First-principles data

According to GGA-PBEsol, AgCuIn2 (space group P-6m2) has a unit cell volume of 74.60 Å³, a number of atoms in the cell of 4 and a volume per atom of 18.65 Å³.